Formula	Symmetry	Method	Compression modulus [GPa]
Hg3Zn5S5Se3	P3m1	Stillinger-Weber (force field)	76
Pb₂AlNaO₆	R3	DFT (PBEsol)	114
ZrS₂Br₂	C2/m	PET-OMat-S+D3(BJ) (machine-learned potential)	22
SnAs₂	Pnnm	r2SCAN meta-GGA	58
ScHf2Ni9	P4/mmm	r2SCAN meta-GGA	185
Ac	Fm-3m	r2SCAN meta-GGA	22
V4O5(PO4)2	P1	r²SCAN+U	116
TlPdSm	P6̄2m	r2SCAN meta-GGA	89
Al₆C₃N₂	R3̄m	r2SCAN meta-GGA	178
Pt₃NiFe₂	Cmmm	r2SCAN meta-GGA	223
Sr4Ag3Al	Pmm2	r2SCAN meta-GGA	28
Sn₂NbTi₃	P3̄m1	r2SCAN meta-GGA	127
Cd₂SiTe₄	I4̄2m	DFT (PBEsol)	25
AlGaAu₂Sr	I4̄m2	MACE-MPA-0 (machine-learned potential)	61
Al₂TeSBr₂	P1̄	rVV10	17
Co3GaB	Pm-3m	r2SCAN meta-GGA	195